Simulation summary

* Pt3Te26 (C2/m): r2SCAN+rVV10 calculated bandgap energy 0.00 eV
* TiNi2Si6 (P-3m1), -1% biaxial strain in the (0001) plane: MACE-MPA-0 (machine-learned potential) V/N 14.3 Å^3/atom
* Bi$_2$CoLa$_4$ (P2$_1$/m): LDA (remark: doubtful: it includes the strain energy of another functional's geometry) relative total energy (I4/mmm phase taken as zero) 59.83 meV/atom
* silicon diselenide (I$\bar{4}$2d): r2SCAN+rVV10 maximum phonon wavenumber 495 cm⁻¹, highest zone-center longitudinal optical phonon frequency 467 cm⁻¹, phonon band centre 219 cm⁻¹, Debye temperature from the first moment of the phonon density of states 420 K, max. phononic bandgap width 115 cm⁻¹, zero-point energy (ZPE) 40.7 meV/atom
* VHfSr$_2$O$_6$ (C2/m): r2SCAN+U shifted to the HSE06 gap calculated absorption threshold measured from the band-gap energy 0.14 eV, direct optical absorption onset E$_{onset}$ at 10 μm⁻¹ 4.32 eV, direct contribution to the absorption coefficient at 589 nm 0.00 per μm, η$_{max}$ of an ideal 0.5 μm thick solar cell (direct transitions only) 8.3 %
* B2 AlSc (Pm$\bar{3}$m): optB86b-vdW formation energy from the elements -0.48 eV/atom
* Ni$_2$TaTe$_2$Se (P2$_1$/m): r2SCAN+rVV10 Ni-3d N(E$_F$) per eV per Ni atom 0.74, Ta-5d N(E$_F$) per eV per Ta atom 0.37, Te-5s N(E$_F$) per eV per Te atom 0.006, Te-5p N(E$_F$) per eV per Te atom 0.29, Se-4p N(E$_F$) per eV per Se atom 0.42
* BaSrSn (Pnma): r²SCAN one-dimensional rms displacement of Ba atoms at 0 K 0.047 Å, one-dimensional rms displacement of Sr atoms at 0 K 0.048 Å, one-dimensional rms displacement of Sn atoms at 0 K 0.044 Å
* magnesium orthogermanate (Pnma): r²SCAN mean linear CTE at room temperature 9.7 ×10⁻⁶ K⁻¹, average linear CTE (300–1000 K) 11.7 ×10⁻⁶ K⁻¹, direction-averaged linear thermal expansivity at room temperature from a full quasi-harmonic calculation 10.1 ×10⁻⁶ K⁻¹, mode-averaged Grüneisen parameter ⟨γ⟩ at room temperature 1.24, thermal pressure coefficient γ$_V$ at room temperature 3.4 MPa/K, relative volume increase due to zero-point motion 1.00 % of volume
* Ga5Al3Se5S3 (P3m1): PET-OMat-S+D3(BJ) (machine-learned potential) formation energy from the elements -0.66 eV/atom
* TmRuGe (Pnma): r²SCAN second-order elastic constant C$_{44}$ 55.3 GPa, second-order elastic constant C$_{55}$ 45.8 GPa, second-order elastic constant C$_{66}$ 67.0 GPa
* Al$_8$Zn$_3$Ir$_2$ (Cmmm): r²SCAN unscreened Drude plasma energy 5.32 eV, lowest principal unscreened plasma frequency 4.59 eV, energy of the lowest plasmon mode 16.75 eV, localised surface plasmon Q factor (−ε$_1$/ε$_2$) for 633 nm light 0.04, solar absorptance at zero transmittance 36 %, visible light transmittance of a 10 nm film 28 %
* Sr2HgO2Br2 (C2/m): r2SCAN+D3(BJ) (remark: without LO-TO splitting) top zone-centre optical mode 597 cm⁻¹
* HfScTe$_4$ (P2/m): r2SCAN+rVV10 L* 71, a* coordinate in CIELAB color space -6, CIELAB yellow-blue coordinate b* 15, C*$_{ab}$ 16
* CuCaTeF (P4/nmm): r²SCAN bulk modulus 62.9 GPa
* CoRa$_3$N$_3$ (P6$_3$/m): r²SCAN ⟨q$_{Bader}$⟩(Ra) 1.28 e, ⟨q$_{Bader}$⟩(Co) 0.80 e, ⟨q$_{Bader}$⟩(N) -1.52 e
* CsKPtTe2 (Imm2): HSE Debye characteristic temperature from elastic data 116.5 K
* Ru$_2$CaSi$_2$ (I4/mmm): r²SCAN average atomic basin volume of calcium from Bader analysis 12.8 Å³, average atomic basin volume of ruthenium from Bader analysis 20.7 Å³, average atomic basin volume of silicon from Bader analysis 15.0 Å³
* Cu$_3$ScY$_2$ (P4/mmm): GGA-PBEsol lowest optical phonon frequency at Γ (imaginary shown as negative) 78.10 cm⁻¹
* orthorhombic Pd$_7$Se$_4$(010) deposited on cubic MgTe$_2$(100): r2SCAN+rVV10 closest atomic contact across the interface 2.53 Å
* CaRa$_3$O$_4$ (Cmmm): r2SCAN+D4 V/N 20.9 Å^3/atom
* Ga$_3$NiLa$_2$ (Cm): r²SCAN Drude plasma frequency 2.93 eV, rms band velocity at the Fermi level 3.22 ×10⁵ m/s, ρλ 19.7 ×10⁻¹⁶ Ω m², smallest intraband plasma frequency 2.77 eV, max. plasma freq. 3.16 eV, ρ × λ (best axis) 17.0 ×10⁻¹⁶ Ω m²
* Cu$_2$Ba$_3$Rb$_2$Sb$_2$S$_{10}$ (C2/m), at T = 300 K: r2SCAN+rVV10 cubic anharmonicity of the forces at classical thermal amplitudes as a percentage of the harmonic term 23, four-phonon scattering as a percentage of all scattering of heat-carrying phonons 21, coherence contribution to lattice thermal conductivity in percent 31
* Hf2Se3S (P-3m1): r2SCAN+rVV10 Hf c-axis RMS displacement at 298 K 0.120 Å, Hf RMS displacement ⊥ c at 298 K 0.080 Å, Se c-axis RMS displacement at 298 K 0.098 Å, Se RMS displacement ⊥ c at 298 K 0.088 Å, S c-axis RMS displacement at 298 K 0.102 Å, S RMS displacement ⊥ c at 298 K 0.087 Å
* Pt$_8$CoMo$_2$ (C2/m): r²SCAN total magnetic moment per atom 0.20 Bohr magnetons per atom
* Pu$_3$YRb$_4$O$_{12}$ (I4/mmm): r2SCAN shifted to the HSE06 gap calculated absorption threshold measured from the band-gap energy 0.40 eV, direct optical absorption onset E$_{onset}$ at 10 μm⁻¹ 2.59 eV, direct contribution to the absorption coefficient at 589 nm 0.00 per μm, η$_{max}$ of an ideal 0.5 μm thick solar cell (direct transitions only) 10.5 %
* Ti$_8$Ca$_8$Te$_7$SeO$_{48}$ (P312): r2SCANh formation energy from the elements -2.42 eV/atom
* V$_2$HfSr$_3$O$_9$ (C2): r2SCAN+U and HSE06 (remark: signs depend on the cell's orientation) piezoelectric charge constant (d$_{34}$) 11.1 pC/N, piezoelectric charge constant (d$_{36}$) 5.9 pC/N
* CrScLa$_2$Se$_6$ (P2$_1$/c): r²SCAN magnetization 0.14 T
* Cs2MgSn (Cmcm): r²SCAN second-order elastic constant C$_{11}$ 24.1 GPa, second-order elastic constant C$_{12}$ 5.3 GPa, second-order elastic constant C$_{13}$ 5.2 GPa, second-order elastic constant C$_{22}$ 18.8 GPa, second-order elastic constant C$_{23}$ 10.3 GPa, second-order elastic constant C$_{33}$ 18.3 GPa
* InNi$_2$Zr$_2$ (P4/mbm), In_Ni + Ni_In antisite pair, charge: 0: r²SCAN total energy change on exchanging the positions of two nearby atoms 2.10 eV
* La2CuAg (Pmn21): r²SCAN La-5d N(E$_F$) per eV per La atom 0.74, La-4f N(E$_F$) per eV per La atom 0.076, Cu-3d N(E$_F$) per eV per Cu atom 0.049, Ag-4d N(E$_F$) per eV per Ag atom 0.032